{"compound": "H2SeO4", "space_group": "P212121", "method": "r2SCAN with spin–orbit coupling", "valence-band spin-splitting energy [meV]": 2, "CB spin splitting [meV]": 0.00}
{"compound": "CdBeTe2", "space_group": "Pmc21", "method": "r2SCAN with spin–orbit coupling", "valence-band spin-splitting energy [meV]": 0.00, "spin-splitting parameter α of the valence band [eV Å]": 0.30, "CB spin splitting [meV]": 0.00, "spin-splitting parameter α of the conduction band [eV Å]": 0.16}
{"compound": "AgCuIn2Sn2S8", "space_group": "Imm2", "method": "r2SCAN with spin–orbit coupling", "valence-band spin-splitting energy [meV]": 9, "CB spin splitting [meV]": 0.00}
{"compound": "Cs2TlGa3F12", "space_group": "R-3m", "method": "r2SCAN with spin–orbit coupling", "valence-band spin-splitting energy [meV]": 0.00, "spin-splitting parameter α of the valence band [eV Å]": 0.00, "CB spin splitting [meV]": 0.00, "spin-splitting parameter α of the conduction band [eV Å]": 0.00}
{"compound": "CuHgSCl", "space_group": "Pbam", "method": "r2SCAN with spin–orbit coupling", "valence-band spin-splitting energy [meV]": 0.00, "spin-splitting parameter α of the valence band [eV Å]": 0.00, "CB spin splitting [meV]": 0.00, "spin-splitting parameter α of the conduction band [eV Å]": 0.00}
{"compound": "K2CaCdAs2", "space_group": "P-4m2", "method": "r2SCAN with spin–orbit coupling", "valence-band spin-splitting energy [meV]": 0.00, "CB spin splitting [meV]": 0.00, "spin-splitting parameter α of the conduction band [eV Å]": 0.05}
{"compound": "K2Sc2As2O", "space_group": "I4/mmm", "method": "r2SCAN with spin–orbit coupling", "valence-band spin-splitting energy [meV]": 0.00, "spin-splitting parameter α of the valence band [eV Å]": 0.00, "CB spin splitting [meV]": 0.00, "spin-splitting parameter α of the conduction band [eV Å]": 0.00}
{"compound": "Ba3Si4P6", "space_group": "P21/m", "method": "r2SCAN with spin–orbit coupling", "valence-band spin-splitting energy [meV]": 0.00, "spin-splitting parameter α of the valence band [eV Å]": 0.00, "CB spin splitting [meV]": 0.00, "spin-splitting parameter α of the conduction band [eV Å]": 0.00}
{"compound": "LiTaOsSn", "space_group": "F-43m", "method": "r2SCAN with spin–orbit coupling", "valence-band spin-splitting energy [meV]": 0.00, "spin-splitting parameter α of the valence band [eV Å]": 0.14, "CB spin splitting [meV]": 7, "spin-splitting parameter α of the conduction band [eV Å]": 0.25}
{"compound": "FrTl4Br5", "space_group": "Immm", "method": "r2SCAN with spin–orbit coupling", "valence-band spin-splitting energy [meV]": 0.00, "spin-splitting parameter α of the valence band [eV Å]": 0.00, "CB spin splitting [meV]": 0.00, "spin-splitting parameter α of the conduction band [eV Å]": 0.00}
{"compound": "Na2MgTe2", "space_group": "Ibam", "method": "r2SCAN with spin–orbit coupling", "valence-band spin-splitting energy [meV]": 0.00, "spin-splitting parameter α of the valence band [eV Å]": 0.00, "CB spin splitting [meV]": 0.00, "spin-splitting parameter α of the conduction band [eV Å]": 0.00}
{"compound": "BiCu2GaSe4", "space_group": "I-42m", "method": "r2SCAN with spin–orbit coupling", "valence-band spin-splitting energy [meV]": 13, "spin-splitting parameter α of the valence band [eV Å]": 0.19, "CB spin splitting [meV]": 340, "spin-splitting parameter α of the conduction band [eV Å]": 1.9}
{"compound": "BaAg2SiSeS3", "space_group": "Cm", "method": "r2SCAN with spin–orbit coupling", "valence-band spin-splitting energy [meV]": 0.00, "spin-splitting parameter α of the valence band [eV Å]": 0.09, "CB spin splitting [meV]": 0.00}
{"compound": "BaAs2", "space_group": "P21/c", "method": "r2SCAN with spin–orbit coupling", "valence-band spin-splitting energy [meV]": 0.00, "spin-splitting parameter α of the valence band [eV Å]": 0.00, "CB spin splitting [meV]": 0.00, "spin-splitting parameter α of the conduction band [eV Å]": 0.00}
{"compound": "Tl4La3YS8", "space_group": "R-3m", "method": "r2SCAN with spin–orbit coupling", "valence-band spin-splitting energy [meV]": 0.00, "spin-splitting parameter α of the valence band [eV Å]": 0.00, "CB spin splitting [meV]": 0.00, "spin-splitting parameter α of the conduction band [eV Å]": 0.00}
{"compound": "K2Na4Be2O5", "space_group": "P42/mnm", "method": "r2SCAN with spin–orbit coupling", "valence-band spin-splitting energy [meV]": 0.00, "spin-splitting parameter α of the valence band [eV Å]": 0.00, "CB spin splitting [meV]": 0.00, "spin-splitting parameter α of the conduction band [eV Å]": 0.00}
{"compound": "Fr3Li2F5", "space_group": "Fmm2", "method": "r2SCAN with spin–orbit coupling", "valence-band spin-splitting energy [meV]": 0.00, "CB spin splitting [meV]": 0.00}
{"compound": "NaIn2PaSe4", "space_group": "P2/m", "method": "r2SCAN with spin–orbit coupling", "valence-band spin-splitting energy [meV]": 0.00, "spin-splitting parameter α of the valence band [eV Å]": 0.00, "CB spin splitting [meV]": 0.00, "spin-splitting parameter α of the conduction band [eV Å]": 0.00}
{"compound": "Na2HfGeTe4", "space_group": "P2/m", "method": "r2SCAN with spin–orbit coupling", "valence-band spin-splitting energy [meV]": 0.00, "spin-splitting parameter α of the valence band [eV Å]": 0.00, "CB spin splitting [meV]": 0.00, "spin-splitting parameter α of the conduction band [eV Å]": 0.00}
{"compound": "CsTl2Sn2Cl7", "space_group": "Imm2", "method": "r2SCAN with spin–orbit coupling", "valence-band spin-splitting energy [meV]": 30, "CB spin splitting [meV]": 61}
{"compound": "C20H24Cl4N6Zn2", "space_group": "P-1", "method": "r2SCAN with spin–orbit coupling", "valence-band spin-splitting energy [meV]": 0.00, "spin-splitting parameter α of the valence band [eV Å]": 0.00, "CB spin splitting [meV]": 0.00, "spin-splitting parameter α of the conduction band [eV Å]": 0.00}
{"compound": "CsAg2Cl3", "space_group": "Immm", "method": "r2SCAN with spin–orbit coupling", "valence-band spin-splitting energy [meV]": 0.00, "spin-splitting parameter α of the valence band [eV Å]": 0.00, "CB spin splitting [meV]": 0.00, "spin-splitting parameter α of the conduction band [eV Å]": 0.00}
{"compound": "Na3LiPb3O8", "space_group": "R-3m", "method": "r2SCAN with spin–orbit coupling", "valence-band spin-splitting energy [meV]": 0.00, "spin-splitting parameter α of the valence band [eV Å]": 0.00, "CB spin splitting [meV]": 0.00, "spin-splitting parameter α of the conduction band [eV Å]": 0.00}
{"compound": "SrMoO3(SeO3)", "space_group": "P-1", "method": "r2SCAN with spin–orbit coupling", "valence-band spin-splitting energy [meV]": 0.00, "spin-splitting parameter α of the valence band [eV Å]": 0.00, "CB spin splitting [meV]": 0.00, "spin-splitting parameter α of the conduction band [eV Å]": 0.00}
{"compound": "CsLi2Cl2F", "space_group": "Cmcm", "method": "r2SCAN with spin–orbit coupling", "valence-band spin-splitting energy [meV]": 0.00, "spin-splitting parameter α of the valence band [eV Å]": 0.00, "CB spin splitting [meV]": 0.00, "spin-splitting parameter α of the conduction band [eV Å]": 0.00}
{"compound": "Ba2ZnTeSe5", "space_group": "Cmc21", "method": "r2SCAN with spin–orbit coupling", "valence-band spin-splitting energy [meV]": 0.00, "CB spin splitting [meV]": 10, "spin-splitting parameter α of the conduction band [eV Å]": 0.06}
{"compound": "Ac2(CN2)NI", "space_group": "Cmmm", "method": "r2SCAN with spin–orbit coupling", "valence-band spin-splitting energy [meV]": 0.00, "spin-splitting parameter α of the valence band [eV Å]": 0.00, "CB spin splitting [meV]": 0.00, "spin-splitting parameter α of the conduction band [eV Å]": 0.00}
{"compound": "Fe3Al2Si3", "space_group": "P-1", "method": "r2SCAN with spin–orbit coupling", "valence-band spin-splitting energy [meV]": 0.00, "spin-splitting parameter α of the valence band [eV Å]": 0.00, "CB spin splitting [meV]": 0.00, "spin-splitting parameter α of the conduction band [eV Å]": 0.00}
{"compound": "Zn(H2SO4)2(HSO4)2", "space_group": "P21/c", "method": "r2SCAN with spin–orbit coupling", "valence-band spin-splitting energy [meV]": 0.00, "spin-splitting parameter α of the valence band [eV Å]": 0.00, "CB spin splitting [meV]": 0.00, "spin-splitting parameter α of the conduction band [eV Å]": 0.00}
{"compound": "FrVOCl4", "space_group": "C2", "method": "r2SCAN with spin–orbit coupling", "valence-band spin-splitting energy [meV]": 4, "CB spin splitting [meV]": 1}
{"compound": "Na2Sb4O7", "space_group": "C2/c", "method": "r2SCAN with spin–orbit coupling", "valence-band spin-splitting energy [meV]": 0.00, "spin-splitting parameter α of the valence band [eV Å]": 0.00, "CB spin splitting [meV]": 0.00, "spin-splitting parameter α of the conduction band [eV Å]": 0.00}
{"compound": "LiBaAs", "space_group": "P-6m2", "method": "r2SCAN with spin–orbit coupling", "valence-band spin-splitting energy [meV]": 0.00, "CB spin splitting [meV]": 0.00}